formula, space group, system, method, remark, result
amorphous Zr0.6La0.4O1.8 on GaN, -, -, r²SCAN, a learned potential made the glass, gate dielectric density 5.689 g cm⁻³; gate dielectric optical permittivity ε_opt 4.387
ordered Mg₀.₅Cd₀.₅Sb₂, F222, temperature: 300, "derived from AMSET without the carriers' screening of phonons (r2SCAN's bands fitted to HSE06's, with spin-orbit coupling), and from the phonons' Boltzmann equation (r2SCAN+rVV10)", -, p-type zT_max at 300 K using the computed κ_lat 0.37
Ba₃Sb₂(PO₄)₄, C2/c, -, HSE06, -, theoretical minimum direct energy gap 5.52 eV; theoretical electronic band gap Eg with SOC included 5.41 eV; theoretical minimum vertical band gap in the presence of SOC 5.47 eV
Sr₂NiF₆, Cmce, -, SevenNet-0 (machine-learned potential), -, wavenumber of the lowest-lying optical phonon at the Brillouin zone centre (negative if imaginary) -95.78 1/cm
Pb₂Sn₂Se₂TeS, Cm, -0.8% uniaxial strain along [010], PBEsol, doubtful: the gap is so narrow that the bands may be crossed or inverted, theoretical VBM–CBM gap 0.06 eV
Ba3GaN3, P63/m, -, "derived from AMSET without the carriers' screening of phonons (r2SCAN's bands fitted to HSE06's, with spin-orbit coupling), and from the phonons' Boltzmann equation (r2SCAN)", -, "figure of merit zT at 900 K and optimal hole doping, with κl scaled from its 300 K value 0.565"
LaPS₄, I4₁/acd, "magnesium incorporated on the lanthanum sublattice, site 8a at 0 0.25 0.38", DD-RSH-CAM, further charges may be stable, (+/-) defect level above the top of the valence band 1.12 eV; (+/-) defect level below the bottom of the conduction band 2.98 eV
Dy₅SiS₅, Cm, -, r²SCAN, -, V/N 23.7 Å³ per atom
LiEu₂AlSi₂, Ibam, -, HSE06, -, theoretical VBM–CBM gap 0.00 eV
ScGa7N8, Cm, -, r²SCAN, -, electron Fröhlich coupling constant 0.466; electron polaron stabilization energy 42 meV; electron polaron effective mass 0.23 m₀; hole polaron coupling constant (Froehlich alpha) 1.34; polaron binding energy for holes 122 meV; polaron mass for holes 2.4 m₀
Ta₁.₅Ti₁.₅Ge, I-4, random-alloy phase, r²SCAN, -, V/N 16.9 Å³ per atom
TiSiCSn, R3m, -, HSE06, -, theoretical VBM–CBM gap 0.00 eV